Simulation summary

formula & symmetry & method & bulk modulus [GPa] \\
\hline
AlCoPt$_6$ & P4/mmm & r²SCAN & 246 \\
Te$_{12}$V$_7$ & C2/m & r2SCAN+rVV10 & 41 \\
Ga$_2$HfZn & P4/mmm & HSE06 & 110 \\
B$_2$Ir$_6$Sn$_5$ & P-62m & r²SCAN & 193 \\
Sc4Pd2PtAu & R-3m & r²SCAN & 127 \\
AlSe$_3$Si$_2$Zr$_3$ & P-4m2 & r²SCAN & 111 \\
LAMOX & P1 & r²SCAN & 85 \\
Ga4GeSb2Te & I-42m & r2SCAN+rVV10 & 55 \\
Ba2MgTaO6 & Fm-3m & r²SCAN & 127 \\
AlFeGa & I4mm & r²SCAN & 123 \\
MgRh$_2$V & P4/mmm & r²SCAN & 167 \\
Mo$_2$SSe$_2$Te & R3m & MACE-MPA-0+D3(BJ) (machine-learned potential) & 59 \\